{"formula": "AgZnPS4", "sg": "Pna2_1", "case": "holes", "xc": "r²SCAN with spin–orbit coupling", "S (300 K, doping 1e+18 cm⁻³) [uV/K]": 537, "S (300 K, doping 1e+19 cm⁻³) [uV/K]": 343, "S (300 K, doping 1e+20 cm⁻³) [uV/K]": 182, "S (300 K, doping 1e+21 cm⁻³) [uV/K]": 75}
{"formula": "Ba4TeSe3", "sg": "Pmmm", "case": "holes", "xc": "HSE06 with spin–orbit coupling", "S (300 K, doping 1e+18 cm⁻³) [uV/K]": 473, "S (300 K, doping 1e+19 cm⁻³) [uV/K]": 286, "S (300 K, doping 1e+20 cm⁻³) [uV/K]": 143, "S (300 K, doping 1e+21 cm⁻³) [uV/K]": 52}
{"formula": "Sr2SiSe2S2", "sg": "P2_1/m", "case": "holes", "xc": "r²SCAN with spin–orbit coupling", "S (300 K, doping 1e+18 cm⁻³) [uV/K]": 481, "S (300 K, doping 1e+19 cm⁻³) [uV/K]": 287, "S (300 K, doping 1e+20 cm⁻³) [uV/K]": 122, "S (300 K, doping 1e+21 cm⁻³) [uV/K]": 35}
{"formula": "Ag2HgGeS4", "sg": "Pc", "case": "electrons", "xc": "HSE06 with spin–orbit coupling", "S (300 K, doping 1e+18 cm⁻³) [uV/K]": -267, "S (300 K, doping 1e+19 cm⁻³) [uV/K]": -103, "S (300 K, doping 1e+20 cm⁻³) [uV/K]": -28}
{"formula": "Zn2HfO4", "sg": "C2/m", "case": "holes", "xc": "r²SCAN with spin–orbit coupling", "S (300 K, doping 1e+18 cm⁻³) [uV/K]": 564, "S (300 K, doping 1e+19 cm⁻³) [uV/K]": 370, "S (300 K, doping 1e+20 cm⁻³) [uV/K]": 204, "S (300 K, doping 1e+21 cm⁻³) [uV/K]": 112}
{"formula": "Bi6Ti3TeO18", "sg": "P1", "case": "holes", "xc": "HSE06 with spin–orbit coupling", "S (300 K, doping 1e+18 cm⁻³) [uV/K]": 713, "S (300 K, doping 1e+19 cm⁻³) [uV/K]": 515, "S (300 K, doping 1e+20 cm⁻³) [uV/K]": 318, "S (300 K, doping 1e+21 cm⁻³) [uV/K]": 136}
{"formula": "Bi3InTa4O16", "sg": "P1", "case": "conduction-band electrons", "xc": "HSE06 with spin–orbit coupling", "S (300 K, doping 1e+18 cm⁻³) [uV/K]": -631, "S (300 K, doping 1e+19 cm⁻³) [uV/K]": -433, "S (300 K, doping 1e+20 cm⁻³) [uV/K]": -239, "S (300 K, doping 1e+21 cm⁻³) [uV/K]": -68}
{"formula": "BaYCuTe2S", "sg": "Cmcm", "case": "electrons", "xc": "HSE06 with spin–orbit coupling", "S (300 K, doping 1e+18 cm⁻³) [uV/K]": -386, "S (300 K, doping 1e+19 cm⁻³) [uV/K]": -196, "S (300 K, doping 1e+20 cm⁻³) [uV/K]": -61}
{"formula": "LiAlSe2", "sg": "Pna21", "case": "electrons", "xc": "HSE06 with spin–orbit coupling", "S (300 K, doping 1e+18 cm⁻³) [uV/K]": -326, "S (300 K, doping 1e+19 cm⁻³) [uV/K]": -149, "S (300 K, doping 1e+20 cm⁻³) [uV/K]": -113, "S (300 K, doping 1e+21 cm⁻³) [uV/K]": -50}
{"formula": "Bi2Se3", "sg": "P21/m", "case": "holes", "xc": "r²SCAN with spin–orbit coupling", "remark": "The undoped crystal's own electrons and holes change the coefficient by 10 μV/K or more up to 10¹⁹ per cm³ at 600 K and up to 10²⁰ at 900 K, and the second set's often at heavier doping and lower temperature too. Those values, of which some even have their sign reversed, hang on the gap, and on giving electrons and holes the same relaxation time. r2SCAN usually makes a gap too narrow. HSE06 gives these bands a gap of 0.62 eV", "S (300 K, doping 1e+18 cm⁻³) [uV/K]": 608, "S (300 K, doping 1e+19 cm⁻³) [uV/K]": 411, "S (300 K, doping 1e+20 cm⁻³) [uV/K]": 219, "S (300 K, doping 1e+21 cm⁻³) [uV/K]": 56}
{"formula": "BaTaVO6", "sg": "P3", "case": "holes", "xc": "r²SCAN with spin–orbit coupling", "S (300 K, doping 1e+18 cm⁻³) [uV/K]": 615, "S (300 K, doping 1e+19 cm⁻³) [uV/K]": 418, "S (300 K, doping 1e+20 cm⁻³) [uV/K]": 236, "S (300 K, doping 1e+21 cm⁻³) [uV/K]": 133}
{"formula": "stannite-type Cu2CdSiTe4", "case": "conduction-band electrons", "xc": "HSE06 with spin–orbit coupling", "S (300 K, doping 1e+18 cm⁻³) [uV/K]": -389, "S (300 K, doping 1e+19 cm⁻³) [uV/K]": -201, "S (300 K, doping 1e+20 cm⁻³) [uV/K]": -66}